Calculated properties

Formula	Space group	Theory	n-type Schottky barrier height on GaN(10−10) (r2SCAN with HSE06 band edges) [eV]	Φ_Bp on GaN(10−10) (r2SCAN, HSE06 band edges) [eV]
Ga2ZnNi5	#65	r2SCAN with HSE06's edges	1.34	1.86